DFT results

Compound	Symmetry	Theory	Remark	Result
rock-salt CaSe	Fm-3m	PW91	-	unit cell volume (Z = 4) 211.6 Å³; volume per atom 26.45 Å³
LiSnN	R3m	vdW-DF-cx	-	unit cell volume (hexagonal axes, 9 atoms) 138.1 Å³
ordered Sn0.5Ge0.5O2	I-4m2	PBE	-	conventional cell volume (12 atoms) 150.9 Å³; volume per atom 12.58 Å³
CaY2Po4	P2/m	r²SCAN+rVV10	-	unit cell volume 254.7 Å³; number of atoms in the cell 7
Ta2ReS4Se2	P3m1	rVV10	-	cell volume V 186.8 Å³; number of atoms in the cell 9
ordered Mg2Zr0.5Ti0.5O4	P-1	PBEsol	-	cell volume V (14 atoms) 171.1 Å³
Ag2CuSbTe4	I-42m	r²SCAN+rVV10	-	volume of the conventional unit cell 491.5 Å³; number of formula units Z 2
Pd7Li	Fm-3m	TM	-	unit cell volume (32 atoms) 460.2 Å³
Ba2Tl3Ga	Cm	r2SCAN	-	volume of the conventional unit cell (12 atoms) 386.5 Å³; volume per atom 32.21 Å³
MoNiAl2	Fm-3m	r2SCAN	-	unit cell volume 214.9 Å³; number of formula units Z 4
Ac2GeF2	P-3m1	r2SCAN	-	unit cell volume (5 atoms) 126.1 Å³
zinc nitride fluoride (Zn2NF)	Fd-3m	r2SCAN	-	conventional cell volume (64 atoms) 701.9 Å³
Na2HoYS4	P2/m	r2SCAN	-	conventional cell volume (Z = 1) 179.9 Å³; volume per atom 22.49 Å³
Cu2InBSe4	I-4	r2SCAN	-	volume of the conventional unit cell 329.4 Å³; number of atoms in the cell 16
double perovskite La2MgSnO6	-	PBE	-	unit cell volume 267.2 Å³; number of formula units Z 2
Au2PSe	R-3m	PET-OMAD-S (machine-learned potential)	-	unit cell volume (hexagonal axes, 12 atoms) 218.2 Å³; volume per atom 18.19 Å³
Mg5In	P-3m1	r2SCAN	-	cell volume V (6 atoms) 138.1 Å³
silver orthoperiodate (Ag5IO6)	R-3c	r²SCANh	-	volume of the conventional unit cell (hexagonal axes, 72 atoms) 977.8 Å³
K3NaMoWO8	P3m1	r²SCAN+D3(BJ)-ATM	-	cell volume V 233.8 Å³; number of formula units Z 1
SrMg3SnN4	Cm	r2SCAN	-	unit-cell volume (Z = 2) 254.2 Å³
SrPd2Zn3	Cmcm	r2SCAN	-	conventional cell volume 456.2 Å³; number of atoms in the cell 24
Y2RuSi2	P4/mbm	r2SCAN	-	unit cell volume (Z = 2) 191.3 Å³
Rb2Ge2SbBi	Cm	r2SCAN	-	unit cell volume 423.2 Å³; number of atoms in the cell 12
gallium(III) arsenide (GaAs)	P63/mmc	PBE+D3(BJ)	-	volume of the conventional unit cell (4 atoms) 76.16 Å³
Pd2Ni2SiGe3	Pm	PBEsol	-	cell volume V 113.8 Å³; number of formula units Z 1
Mg5S4Se	Cm	MACE-MPA-0 (machine-learned potential)	-	unit cell volume 480.9 Å³; number of formula units Z 2
In4Al3P6As	R3m	PET-OMat-S (machine-learned potential)	-	cell volume V (hexagonal axes, Z = 3) 1022 Å³
CaF2-type cobalt disilicide	-	AM05	-	cell volume 149.1 Å³; number of formula units Z 4; volume per atom 12.43 Å³
alpha-AgF2	Pbca	optB88-vdW	doubtful: the cell may not be fully relaxed	conventional cell volume 169.4 Å³; number of atoms in the cell 12
YLiO2	P63/mmc	PBEsol	-	volume of the conventional unit cell 118.6 Å³; number of formula units Z 2; volume per atom 14.82 Å³
MnFe4Ni5	P4/m	PBEsol	-	unit cell volume (10 atoms) 107.7 Å³
Cs2TeCl4Br2	I4/mmm	r²SCAN+D4	-	cell volume V 605.2 Å³; number of atoms in the cell 18